Computed values

- Al2O3/crystalline HfWC2 interface: r2SCAN (remark: a learned potential made the glass; this method failed its lab check) effective work function 3.852 eV
- NiZnF6 (space group R-3), at a temperature of 300 K: r2SCAN+U frequency below which heat is carried (50%) 63 cm-1, frequency below which heat is carried (90%) 118 cm-1
- FeMn2Li3O6 (space group C2/m): r2SCAN+U volume 9.1 Å³ per atom
- GaMoHf (space group Imma): r2SCAN absorption of a small sphere in water (400 to 700 nm) 13 μm²/μm³, absorption of a small sphere in water (700 to 1350 nm) 4.4 μm²/μm³